With PBEsol+DMFT, we obtain for Co2C(110) (No. 58) (6.1-Å-thick slab) an electronic heat capacity coefficient of 23.745 mJ/(mol K²).
With PBEsol+DMFT, we obtain for Rh2ZnGe (P4/mmm) an electronic heat capacity coefficient of 3.816 mJ/(mol K²).